DFT results

## Ta$_2$CrCo$_3$ in R-3m, no. 166, cobalt-site manganese, 1 in 12
DFT-PBEsol results
substitution energy E$_{sub}$: -0.10 eV

## hexagonal Mn3Sn in P63/mmc, Li substituting for Sn, 1 in 6
DFT-HSE06 results
remark: doubtful: it includes the strain energy of another functional's geometry
substitution energy E$_{sub}$: 2.34 eV

## HfZr4C5 in C2/m, W substituting for Zr (site 1 of 2), 1 in 12
MACE-MPA-0 (machine-learned potential) results
substitution energy E$_{sub}$: 1.66 eV

## PbB$_4$O$_7$ in Pmn2$_1$, no. 31, lead-site gallium, 1 in 4
DFT-r2SCAN results
substitution energy E$_{sub}$: 1.64 eV

## Sc$_2$S$_3$ in Fddd, no. 70, scandium-site sodium (site 1 of 2), 1 in 16
DFT-r2SCAN results
substitution energy E$_{sub}$: 5.90 eV

## Na$_{10}$SrSn$_{12}$ in I-43m, no. 217, sodium-site potassium (4-fold site), 1 in 20
DFT-HSE06 results
remark: doubtful: it includes the strain energy of another functional's geometry
substitution energy E$_{sub}$: -0.05 eV

## ScIn$_2$CrO$_6$ in R3, no. 146, indium-site tin (site 2 of 2), 1 in 8
DFT-PBEsol results
substitution energy E$_{sub}$: 0.99 eV

## ScIn$_2$N$_3$ in P-3m1, no. 164, scandium-site hafnium, 1 in 4
DFT-HSE06 results
remark: doubtful: it includes the strain energy of another functional's geometry
substitution energy E$_{sub}$: 1.49 eV

## ordered In$_{0.25}$Al$_{0.75}$P in Pm, no. 6, aluminum-site silicon (site 2 of 3), 1 in 12
DFT-HSE06 results
remark: doubtful: it includes the strain energy of another functional's geometry
substitution energy E$_{sub}$: 2.35 eV

## KGa$_3$ in F222, no. 22, gallium-site aluminum (5-fold site), 1 in 18
SevenNet-0 (machine-learned potential) results
substitution energy E$_{sub}$: 0.18 eV

## ordered Nb$_2$In$_{0.5}$Ga$_{0.5}$B in P-6m2, no. 187, indium-site germanium, 1 in 4
vdW-DF3-opt1 results
remark: doubtful: it includes the strain energy of another functional's geometry
substitution energy E$_{sub}$: -0.31 eV

## Sr$_2$Rh$_5$Zn$_5$ in Pmmm, no. 47, strontium-site calcium (next to 12 Rh and 6 Zn), 1 in 4
SevenNet-l3i5 (machine-learned potential) results
substitution energy E$_{sub}$: -0.06 eV

## C11b Cr$_2$Al in I4/mmm, no. 139, aluminum-site indium, 1 in 9
MACE-MPA-0 (machine-learned potential) results
substitution energy E$_{sub}$: 1.49 eV

## Ta$_6$VRu in I4/mmm, no. 139, vanadium-site tungsten, 1 in 4
vdW-DF3-opt1 results
remark: doubtful: it includes the strain energy of another functional's geometry
substitution energy E$_{sub}$: -0.23 eV

## WAs$_2$ in C2/m, no. 12, arsenic-site antimony (8-fold site), 1 in 24
vdW-DF-cx results
remark: doubtful: it includes the strain energy of another functional's geometry
substitution energy E$_{sub}$: 0.67 eV

## ZrI$_2$Cl in Amm2, no. 38, iodine-site bromine (site 2 of 3), 1 in 16
vdW-DF2 results
substitution energy E$_{sub}$: -0.53 eV

## GeSi4O10 in Cm, S substituting for O (site 3 of 7), 1 in 20
DFT-PBEsol results
substitution energy E$_{sub}$: 3.44 eV

## hexagonal GaTe in P63/mmc, S substituting for Te, 1 in 16
r²SCAN+rVV10 results
remark: doubtful: it includes the strain energy of another functional's geometry
substitution energy E$_{sub}$: -0.47 eV

## BaOsF6 in R-3m, Y substituting for Ba, 1 in 4
DFT-r2SCAN results
remark: doubtful
substitution energy E$_{sub}$: 0.74 eV

## 211 MAX phase Ta$_2$AlC, aluminum-site iron, 1 in 8
DFT-HSE06 results
substitution energy E$_{sub}$: 0.96 eV

## Nb$_3$Sb$_2$Te$_5$ in I-43m, no. 217, tellurium-site bismuth (4-fold site), 1 in 20
r²SCAN+D3(BJ)-ATM results
substitution energy E$_{sub}$: 1.47 eV

## Mg$_5$Zn in R32, no. 155, zinc-site gallium, 1 in 8
r²SCAN+SOC results
remark: doubtful: it includes the strain energy of another functional's geometry
substitution energy E$_{sub}$: -0.19 eV

## bridgmanite (MgSiO$_3$), magnesium-site tungsten, 1 in 8
mBEEF results
remark: doubtful: it includes the strain energy of another functional's geometry
substitution energy E$_{sub}$: 8.64 eV

## Au3Cu in Pm-3m, Na substituting for Cu, 1 in 8
DFT-r2SCAN results
substitution energy E$_{sub}$: -0.71 eV